Ni$_{3}$Er$_{4}$Si (Pmm2)
functional: r2SCAN
shear modulus: 28 GPa
Young's modulus: 75 GPa

ScIr3B3 (P63/m)
functional: r2SCAN
shear modulus: 76.6 GPa
Young's modulus: 202 GPa
Poisson ratio: 0.32
density: 12.7 g/cm³
hydrostatic bulk modulus: 179 GPa
universal anisotropy index: 0.38

Ga$_{4}$Pt$_{2}$Ti$_{3}$ (C2/m)
functional: r2SCAN
shear modulus: 74.9 GPa
Young's modulus: 192 GPa
Poisson ratio: 0.28
density: 9.64 g/cm³
hydrostatic bulk modulus: 145 GPa
universal anisotropy index: 0.28

ScY$_{4}$S$_{5}$ (I4/mmm)
functional: r2SCAN
shear modulus: 50.0 GPa
Young's modulus: 129 GPa
Poisson ratio: 0.29
density: 4.54 g/cm³
hydrostatic bulk modulus: 100 GPa
universal anisotropy index: 2.4

Bi$_{2}$InPt$_{7}$P$_{2}$ (I4/mmm)
functional: r2SCAN
shear modulus: 53.3 GPa
Young's modulus: 143 GPa
Poisson ratio: 0.34
density: 14.2 g/cm³
hydrostatic bulk modulus: 150 GPa
universal anisotropy index: 0.88

La$_{2}$AsN (P2/c)
functional: r2SCAN+rVV10
shear modulus: 29.9 GPa
Young's modulus: 75.7 GPa
Poisson ratio: 0.26
density: 5.99 g/cm³
hydrostatic bulk modulus: 52.5 GPa
universal anisotropy index: 2.1

tungsten-bronze-type Nb$_{5}$Li$_{2}$K$_{3}$O$_{15}$
functional: r2SCAN
shear modulus: 67 GPa
Young's modulus: 168 GPa

ZnMg$_{3}$O$_{4}$ (R$\bar{3}$m)
functional: r2SCAN
shear modulus: 111 GPa
Young's modulus: 274 GPa
Poisson ratio: 0.24
density: 4.47 g/cm³
hydrostatic bulk modulus: 173 GPa
universal anisotropy index: 0.38

Sn4Te3Se (Pm-3m)
functional: r2SCAN+rVV10
shear modulus: 31 GPa
Young's modulus: 77 GPa

Ti3Ni2Pd2As4 (Pm)
functional: r2SCAN
shear modulus: 59.1 GPa
Young's modulus: 156 GPa
Poisson ratio: 0.32
density: 7.46 g/cm³
hydrostatic bulk modulus: 143 GPa
universal anisotropy index: 0.20

Ni$_{17}$Ca$_{5}$Ge$_{8}$ (Amm2)
functional: r2SCAN
shear modulus: 52.9 GPa
Young's modulus: 138 GPa
Poisson ratio: 0.31
density: 6.64 g/cm³
hydrostatic bulk modulus: 119 GPa
universal anisotropy index: 0.31

Sc3Bi2Se (P63/mmc)
functional: r2SCAN+rVV10
shear modulus: 42 GPa
Young's modulus: 105 GPa

MgLi$_{3}$GeP$_{3}$ (Cc)
functional: r2SCAN
shear modulus: 35 GPa
Young's modulus: 85 GPa

V$_{2}$CuO$_{6}$ (P$\bar{1}$)
functional: r2SCAN+U
shear modulus: 28 GPa
Young's modulus: 69 GPa

NiBi$_{2}$YO$_{6}$ (R3)
functional: r2SCAN+U
shear modulus: 40.2 GPa
Young's modulus: 109 GPa
Poisson ratio: 0.35
density: 7.87 g/cm³
hydrostatic bulk modulus: 118 GPa
universal anisotropy index: 0.37

TiMnGa (P63/mmc)
functional: r2SCAN
shear modulus: 68.9 GPa
Young's modulus: 170 GPa
Poisson ratio: 0.23
density: 6.35 g/cm³
hydrostatic bulk modulus: 105 GPa
universal anisotropy index: 0.46

CsH (Pm$\bar{3}$m)
functional: r2SCAN+rVV10
shear modulus: 12.3 GPa
Young's modulus: 29.2 GPa
Poisson ratio: 0.19
density: 4.17 g/cm³
hydrostatic bulk modulus: 15.7 GPa
universal anisotropy index: 1.8
experiment: bulk modulus 14.2 GPa (8-coordinate, high-pressure phase); CsH (Fm-3m): density 3.43 g/cm³

Ag$_{4}$K$_{2}$Te$_{3}$ (C2/m)
functional: r2SCAN+rVV10
shear modulus: 9 GPa
Young's modulus: 25 GPa

MnNbP (Pnma)
functional: r2SCAN
shear modulus: 119 GPa
Young's modulus: 294 GPa

Ca13Al14 (C2/m)
functional: r2SCAN
shear modulus: 29.0 GPa
Young's modulus: 70.9 GPa
Poisson ratio: 0.22
density: 2.14 g/cm³
hydrostatic bulk modulus: 42.8 GPa
universal anisotropy index: 0.22

ZrCu$_{2}$S$_{3}$ (C2/m)
functional: r2SCAN
shear modulus: 23.2 GPa
Young's modulus: 61.2 GPa
Poisson ratio: 0.32
density: 4.62 g/cm³
hydrostatic bulk modulus: 48.6 GPa
universal anisotropy index: 1.6

Ga$_{16}$Pt$_{7}$Zr$_{6}$ (Fm$\bar{3}$m)
functional: r2SCAN
shear modulus: 53.3 GPa
Young's modulus: 141 GPa
Poisson ratio: 0.33
density: 10.5 g/cm³
hydrostatic bulk modulus: 135 GPa
universal anisotropy index: 0.02

Sr4ZrO6 (R-3c)
functional: r2SCAN
shear modulus: 50 GPa
Young's modulus: 128 GPa

CuTbPbSe$_{3}$ (Pnma)
functional: r2SCAN
shear modulus: 25.7 GPa
Young's modulus: 66.1 GPa
Poisson ratio: 0.29
density: 7.55 g/cm³
hydrostatic bulk modulus: 51.6 GPa
universal anisotropy index: 0.56
experiment: CuTbPbSe3 (orthorhombic): density 7.651 g/cm³ (calculated from X-ray cell)

RhNiSm$_{2}$ (P2$_{1}$/m)
functional: r2SCAN
shear modulus: 25 GPa
Young's modulus: 69 GPa

L11 PtCo
functional: r2SCAN
shear modulus: 109 GPa
Young's modulus: 282 GPa
experiment: PtCo (phase not stated): Young's modulus 196.13 GPa (tempered after quenching, partly ordered)

Tc$_{2}$Mo$_{2}$C$_{3}$ (P$\bar{6}$m2)
functional: r2SCAN
shear modulus: 235 GPa
Young's modulus: 579 GPa

PdZr (Cmcm)
functional: r2SCAN
shear modulus: 37 GPa
Young's modulus: 101 GPa

MnZrO3 (P63cm)
functional: r2SCAN+U
shear modulus: 60 GPa
Young's modulus: 161 GPa

TaDyC$_{2}$ (R$\bar{3}$m)
functional: r2SCAN
shear modulus: 167 GPa
Young's modulus: 401 GPa

HfLa$_{2}$Se$_{5}$ (Pnma)
functional: r2SCAN
shear modulus: 34.2 GPa
Young's modulus: 88.0 GPa
Poisson ratio: 0.29
density: 7.06 g/cm³
hydrostatic bulk modulus: 65.5 GPa
universal anisotropy index: 0.69

AuCu$_{2}$GeSe$_{4}$ (I$\bar{4}$2m)
functional: r2SCAN
shear modulus: 20.1 GPa
Young's modulus: 55.0 GPa
Poisson ratio: 0.37
density: 6.63 g/cm³
hydrostatic bulk modulus: 69.9 GPa
universal anisotropy index: 1.1